First-principles data

crystal; symmetry; theory; cell volume (hexagonal axes) [Å³]; number of formula units Z
TaNb3Se8; R3m; HSE06+D3(BJ); 734.1; 3